First-principles data

Within DFT (r2SCAN), the lithium calcium cobalt nitride LiCa2CoN2 (space group P4_2/mnm) is found to have an energy above the hull (EAH) of 0.0 meV/atom, a cohesive energy of 4.13 eV atom⁻¹ and a density ρ of 3.15 g/cm³.

the zirconium tantalum molybdenum sulfide ZrTaMo2S8 (space group Pmm2) (-1% biaxial strain in the (010) plane) was studied in hybrid DFT (HSE06), where its calculated band gap E_g equals 0.00 eV.

Within DFT (r2SCAN), intermetallic Sr6MgIn5 (space group Immm) is found to have an avg. Bader vol. (Sr) of 22.4 Å3, an avg. Bader vol. (Mg) of 35.3 Å3 and an avg. Bader vol. (In) of 47.1 Å3.

LaH3 (space group P63/mmc) was studied in SevenNet-0 (machine-learned potential), where its ΔH_f equals -0.64 eV atom⁻¹.

Within hybrid DFT (HSE06), a (101)-oriented surface of manganese cobalt gallium carbide Mn2Co4Ga2C (space group I4/mmm) (8.4 Å film) (remark: doubtful: it includes the strain energy of another functional's geometry) is found to have a surface energy of 1.34 J/m^2.

Within DFT (r2SCAN), the lithium tantalum fluoride LiTaF6 (space group Fm-3m) is found to have a valence-band separation E_v1 − E_v2 of 0.00 eV.

the cesium lithium nickel bromide Cs2LiNiBr6 (space group P-3m1) was studied in r2SCAN+U+rVV10, where its density of states at the Fermi level equals 0.28 per eV per atom.

Within PET-MAD-S 1.6 (machine-learned potential), Ti3PN (space group Cmcm) is found to have a G_Hill of 107.4 GPa, a VRH Young's modulus of 264.9 GPa, a Voigt-Reuss-Hill Poisson ratio ν_VRH of 0.234, a v_L (polycrystal) of 7.884 km/s, a shear sound speed (polycrystalline) of 4.649 km/s and a θ_D from elastic constants of 658.9 K.

the americium molybdenum oxide AmMoO4 (space group C2/c) was studied in r2SCAN+U, where its ΔH_f equals -2.64 eV atom⁻¹.

Within DFT (r2SCAN), the manganese titanium sulfide MnTi6S12 (space group C2/m) is found to have a V_zz at the Mn nucleus of -1.99 ×10²¹ V/m², a η of the EFG at Mn of 0.14, a magnitude of the Mn quadrupole coupling constant of 15.8 MHz and a highest nuclear quadrupole resonance frequency of manganese of 4.73 MHz.

Sr2Mn(OH)6 (space group P21/c) was studied in HSE06, on the structure from r2SCAN+U, of the electrons alone, at long wavelengths, where its optical birefringence equals 0.005 and its refractive index n equals 1.686.

Electrons in Ba4Bi2O9 (space group P-1) was studied in r2SCAN + spin-orbit coupling, where its 900 K Seebeck coefficient when doped to 1e+18 carriers per cubic centimeter equals -627 μV K⁻¹, its 900 K Seebeck coefficient when doped to 1e+19 carriers per cubic centimeter equals -430 μV K⁻¹, its 900 K Seebeck coefficient when doped to 1e+20 carriers per cubic centimeter equals -238 μV K⁻¹ and its 900 K Seebeck coefficient when doped to 1e+21 carriers per cubic centimeter equals -70 μV K⁻¹.

Within r2SCAN+rVV10 with HSE06 band edges, La_Pb in altaite (PbTe) (remark: further charges may be stable) is found to have a (+/0) charge transition level above the VBM of 1.15 eV and a (+/0) charge transition level below the CBM of 0.00 eV.

Within DFT (r2SCAN), intermetallic FeRh2 (space group P-3m1) is found to have an avg. Bader vol. (Fe) of 10.6 Å3 and an avg. Bader vol. (Rh) of 14.9 Å3.

Within hybrid DFT (HSE06), ordered Cd0.8Mg0.2S0.6Te0.4 (space group Cm) is found to have a calculated E_g (direct) of 1.678 eV.

ordered Sb2S1.5Se0.5Te (space group R3m) (+1.8% shear strain between [11-20] and [1-100]) was studied in PET-MAD-S 1.6+D3(BJ) (machine-learned potential), where its lowest optical phonon frequency at Γ (imaginary shown as negative) equals 19.02 1/cm.